Calculated properties

[DFT-r2SCAN] HfSnS2Se2 (C2): cell volume (12 atoms) = 372.7 Å³
[Stillinger-Weber (force field)] Hg5STe4 (R3m, #160): cell volume (hexagonal axes) = 952.3 Å³, number of atoms in the cell = 30
[PET-OMat-S (machine-learned potential)] LaPdNiZn (R3m, #160): cell volume (hexagonal axes) = 235.3 Å³, number of formula units Z = 3
[DFT-r2SCAN] Zr2O (I41/amd): cell volume (Z = 4) = 191.3 Å³
[DFT-r2SCAN] Al2AsSb (R3m, #160): cell volume (hexagonal axes, 24 atoms) = 626.9 Å³
[optB88-vdW] Bi2Te2Se (P2/m): cell volume = 337.4 Å³, number of formula units Z = 2
[DFT-PBEsol] BaAgSbSe3 (P2_1/m, #11): cell volume = 325.7 Å³, number of atoms in the cell = 12, volume per atom = 27.14 Å³
[r2SCAN+rVV10] RbAgSeCl6 (P312): cell volume = 272.8 Å³, number of formula units Z = 1, volume per atom = 30.31 Å³